Computed values

Calculations on Sn3MoS8 [No. 166] with MACE-MPA-0 (machine-learned potential) yield a unit cell volume (hexagonal axes, Z = 3) of 839.5 Å³.

Calculations on AgTlCs2Br6 [No. 225] with rVV10 yield a unit cell volume of 1412 Å³ and a number of formula units Z of 4.